Simulation summary

## Al2GaP2As [I-4m2]
PBEsol+D3 results
cell volume V (12 atoms): 252.3 Å³

## V2Co3Si4 [P-3m1]
DFT-PBEsol results
volume of the unit cell (9 atoms): 116.5 Å³

## Al4NP3 [Amm2]
PET-OMat-S+D3(BJ) (machine-learned potential) results
unit cell volume: 277.7 Å³
number of atoms in the cell: 16

## Ge2As2Te5 [P-3m1]
r2SCAN+rVV10 results
conventional cell volume (9 atoms): 247.0 Å³

## AlPd5I2 [I4/mmm]
DFT-r2SCAN results
volume of the unit cell: 339.8 Å³
number of formula units Z: 2

## Ag2Tl2SeS [I-4m2]
DFT-r2SCAN results
volume of the conventional unit cell: 1195 Å³
number of atoms in the cell: 48

## SnHg2SeTe2 [P-3m1]
DFT (LDA) results
unit cell volume: 156.2 Å³
number of formula units Z: 1

## Be9Al2As8 [P-4]
DFT-r2SCAN results
conventional cell volume: 312.2 Å³
number of atoms in the cell: 19

## Ni7Pt3Fe2 [C2/m]
DFT-HSE06 results
unit cell volume: 301.6 Å³
number of atoms in the cell: 24

## WRu2O7 [P21/c]
r2SCAN+rVV10 results
volume of the conventional unit cell: 433.6 Å³
number of atoms in the cell: 40

## GaRe [P213]
DFT (LDA) results
unit cell volume (8 atoms): 113.8 Å³
volume per atom: 14.23 Å³

## AlBiF6 [R-3]
SevenNet-l3i5 (machine-learned potential) results
cell volume (hexagonal axes): 369.5 Å³
number of atoms in the cell: 24